olivine-type Mg2GeS4, S vacancy, Wyckoff 8d, x = 0.17, y = 0.52, z = 0.25 | r²SCAN with HSE06 band edges (remark: further charges may be stable) | 300 K emission peak width (FWHM) for capture of a CBM electron by the +1 charge state 0.59 eV
Ca2Ir2GaAl [C2/c] | DFT-HSE06 | theoretical energy band gap 0.00 eV
ErKS2 [P6_3/mmc, No. 194] | HSE03 | net spin moment 0.75 μ_B/atom
IrTi2S6 [C2/m, No. 12] | r²SCAN+rVV10 | principal EFG component Vzz at the Ti site -3.52 ×10²¹ V/m² | asymmetry parameter of the electric field gradient at Ti 0.49 | magnitude of CQ(Ti) 21.0 MHz | highest nuclear quadrupole resonance frequency of titanium 4.39 MHz